Calculated properties

| Crystal | Symmetry | Functional | Computed direct band gap [eV] | Quasiparticle weight at the valence band maximum | Quasiparticle weight at the conduction band minimum | Computed band gap including spin-orbit coupling [eV] | Computed direct band gap with SOC [eV] |
|---|---|---|---|---|---|---|---|
| Lu2ZnO4 | C2/m | GW (G₀W₀@r2SCAN) | 4.98 | 0.78 | 0.84 | 4.93 | 4.93 |